{"formula": "HfZr3O8", "sg": "R-3m", "xc": "DFT (PBE)", "volume of the unit cell (hexagonal axes) [Å³]": 397.6, "number of formula units Z": 3, "volume per atom [Å³]": 11.04}
{"formula": "monoclinic SnO2", "sg": "C2/m", "xc": "DFT (r2SCAN)", "volume of the unit cell (18 atoms) [Å³]": 230.0}
{"formula": "tetragonal HfVGa", "sg": "P4/nmm", "xc": "DFT (r2SCAN)", "volume of the unit cell (Z = 2) [Å³]": 100.3, "volume per atom [Å³]": 16.71}
{"formula": "Sc4Zr2Tc3Al3", "sg": "P-3m1", "xc": "DFT (r2SCAN)", "volume of the unit cell (Z = 1) [Å³]": 217.8}
{"formula": "cubic Sr2UCdO6", "sg": "Fm-3m", "xc": "DFT (PBEsol)", "volume of the unit cell [Å³]": 616.5, "number of formula units Z": 4}
{"formula": "NaNbO3", "sg": "R3c", "xc": "DFT (r2SCAN)", "volume of the unit cell (hexagonal axes) [Å³]": 359.1, "number of atoms in the cell": 30}
{"formula": "rhombohedral NaScAg2Cl6", "sg": "R3", "xc": "DFT (PBEsol)", "volume of the unit cell (hexagonal axes, 30 atoms) [Å³]": 696.2}
{"formula": "rock-salt TiC", "sg": "Fm-3m", "xc": "WC", "volume of the unit cell (Z = 4) [Å³]": 79.54}
{"formula": "Pr2Ru3Ge5", "sg": "P4/mnc", "xc": "DFT (PBEsol)", "volume of the unit cell (40 atoms) [Å³]": 710.0}
{"formula": "H2HgSiO4", "sg": "Pmc21", "xc": "DFT (r2SCAN)", "volume of the unit cell [Å³]": 144.7, "number of atoms in the cell": 16}
{"formula": "tetragonal NaBiF2Br2", "sg": "P4mm", "xc": "DFT (PBE)", "volume of the unit cell [Å³]": 121.4, "number of atoms in the cell": 6}
{"formula": "tetragonal Bi2TiAlO6", "sg": "P4/mmm", "xc": "SevenNet-l3i5 (machine-learned potential)", "volume of the unit cell [Å³]": 116.3, "number of atoms in the cell": 10}
{"formula": "monoclinic C7H5As", "sg": "Pc", "xc": "rVV10", "volume of the unit cell [Å³]": 317.1, "number of formula units Z": 2, "volume per atom [Å³]": 12.20}
{"formula": "monoclinic CrSb3Se6S2", "sg": "C2/m", "xc": "r²SCAN+rVV10", "volume of the unit cell (Z = 2) [Å³]": 592.1}
{"formula": "monoclinic C3H9ClPb", "sg": "P21/m", "xc": "rVV10", "volume of the unit cell [Å³]": 324.2, "number of formula units Z": 2}
{"formula": "stannite-type Cu2ZnGeS4", "xc": "SevenNet-0 (machine-learned potential)", "volume of the unit cell [Å³]": 305.0, "number of atoms in the cell": 16, "volume per atom [Å³]": 19.06}
{"formula": "Pb6IrO12", "sg": "R-3", "xc": "DFT (PBEsol)", "volume of the unit cell (hexagonal axes) [Å³]": 801.4, "number of atoms in the cell": 57}
{"formula": "hexagonal PdAuBi", "sg": "P63/mmc", "xc": "r²SCAN+rVV10", "volume of the unit cell [Å³]": 118.9, "number of atoms in the cell": 6}
{"formula": "CuTi2SbO6", "sg": "P31m", "xc": "DFT (r2SCAN)", "volume of the unit cell (Z = 1) [Å³]": 141.4}
{"formula": "Lu2Ge2O7", "sg": "C2/m", "xc": "hybrid DFT (HSE06)", "volume of the unit cell [Å³]": 300.5, "number of formula units Z": 2}
{"formula": "ThGeO4", "sg": "Cmcm", "xc": "DFT (r2SCAN)", "volume of the unit cell (24 atoms) [Å³]": 351.1, "volume per atom [Å³]": 14.63}
{"formula": "Nb4MoN5", "sg": "R-3m", "xc": "DFT (r2SCAN)", "volume of the unit cell (hexagonal axes) [Å³]": 318.2, "number of atoms in the cell": 30}
{"formula": "orthorhombic CsCo2F7", "sg": "Pmc21", "xc": "r²SCAN+U", "volume of the unit cell [Å³]": 297.2, "number of atoms in the cell": 20}
{"formula": "β-Pu2O3", "xc": "DFT (r2SCAN)", "volume of the unit cell [Å³]": 74.55, "number of atoms in the cell": 5}